First-principles data

Within rMS-RPBEl, CaNiSnGe<sub>2</sub> (I4mm, no. 107) (remark: doubtful: it includes the strain energy of another functional's geometry) is found to have an enthalpy of formation of -0.4 eV atom⁻¹.
BaTiPb<sub>2</sub>O<sub>6</sub> (P4mm, no. 99) was studied in PBEsol, where its enthalpy of formation equals -2.1 eV atom⁻¹.
Mg<sub>2</sub>Pb<sub>2</sub>SnS<sub>5</sub> (R3m, no. 160) was studied in PET-OMat-S+D3(BJ) (machine-learned potential), where its enthalpy of formation equals -1.0 eV atom⁻¹.
CdHgZnSe<sub>3</sub> (P3m1, no. 156) was studied in MACE-MPA-0 (machine-learned potential), where its enthalpy of formation equals -0.5 eV atom⁻¹.
Within r2SCAN, W<sub>2</sub>GaC (P6<sub>3</sub>/mmc, no. 194) is found to have an enthalpy of formation of 0.1 eV atom⁻¹.
Within HSE06, HfPtPdCu (I-4m2, no. 119) (remark: doubtful: it includes the strain energy of another functional's geometry) is found to have an enthalpy of formation of -0.9 eV atom⁻¹.
Cs<sub>3</sub>RbAu<sub>6</sub>S<sub>5</sub> (P31m, no. 157) was studied in r2SCAN+rVV10, where its enthalpy of formation equals -0.7 eV atom⁻¹.
α-Mg<sub>3</sub>Sb<sub>2</sub> was studied in LDA, where its enthalpy of formation equals -0.4 eV atom⁻¹. In experiments on it, the formation enthalpy is -68 kcal/mol, or -0.59 eV/atom.
Mg2CdTe3 (Cmc21) was studied in optB88-vdW, where its enthalpy of formation equals -0.8 eV atom⁻¹.
CaCu<sub>4</sub>In (F-43m, no. 216) was studied in r2SCAN, where its enthalpy of formation equals -0.2 eV atom⁻¹.
Ba<sub>2</sub>LaGaTe<sub>5</sub> (P-1, no. 2) was studied in r2SCAN+rVV10, where its enthalpy of formation equals -1.6 eV atom⁻¹.
Within HSE06, Cs₂SeSO₅ (No. 1) is found to have an enthalpy of formation of -1.4 eV atom⁻¹.
Within r2SCAN+rVV10, C<sub>4</sub>H<sub>9</sub>FNO<sub>3</sub>P (P2<sub>1</sub>2<sub>1</sub>2<sub>1</sub>, no. 19) is found to have an enthalpy of formation of -0.7 eV atom⁻¹.
Within MACE-MPA-0+D3(BJ) (machine-learned potential), alpha2-Ti<sub>3</sub>Al is found to have an enthalpy of formation of -0.3 eV atom⁻¹. Measurements on it find a formation enthalpy of -23.5 kcal/mol (298 K).
Ba<sub>8</sub>Sr<sub>2</sub>In (P-1, no. 2) was studied in r2SCAN, where its enthalpy of formation equals -0.1 eV atom⁻¹.
Mg2Cd3Se3S2 (Cm) was studied in SCAN+rVV10 (remark: doubtful: it includes the strain energy of another functional's geometry), where its enthalpy of formation equals -1.0 eV atom⁻¹.
Within r2SCAN, W4Ir5Ga (P4/mmm) is found to have an enthalpy of formation of -0.3 eV atom⁻¹.
Within r2SCAN, Ag2TeS3 (C2/c) is found to have an enthalpy of formation of 0.0 eV atom⁻¹.
Within PBEsol, FeIr<sub>2</sub>Al<sub>4</sub> (P4<sub>2</sub>/mmc, no. 131) is found to have an enthalpy of formation of -0.6 eV atom⁻¹.
Within r2SCAN, TiGeO<sub>4</sub> (I-4, no. 82) is found to have an enthalpy of formation of -2.5 eV atom⁻¹.
Within r2SCAN+U, RbLiUCl<sub>5</sub> (C2/c, no. 15) is found to have an enthalpy of formation of -2.2 eV atom⁻¹.
AlGe (F-43m, no. 216) was studied in r2SCAN, where its enthalpy of formation equals 0.3 eV atom⁻¹.
Within MS-PBEl, Sr<sub>3</sub>CaSO<sub>3</sub> (Amm2, no. 38) is found to have an enthalpy of formation of -2.5 eV atom⁻¹.
Within r2SCAN, Bi<sub>2</sub>TeS<sub>2</sub> (R3m, no. 160) is found to have an enthalpy of formation of -0.4 eV atom⁻¹.